First-principles data

1. Ir3Ni in Cmmm: r2SCAN ρλ along the worst axis 5.87 ×10⁻¹⁶ Ω m², spin polarization P of the electric current 0.0 %
2. Pb2Rb2Se3 in P2_1/c: r2SCAN+rVV10 mean atomic volume 33.7 Å³/atom
3. Sn2Hf4CN in P-3m1: r2SCAN mean ε2 over 800–2500 nm (interband only, no Drude term) 30
4. La4IrPtAu2 in P2/m: r2SCAN Re ε_r at 633 nm wavelength -19, ε″(633 nm) 16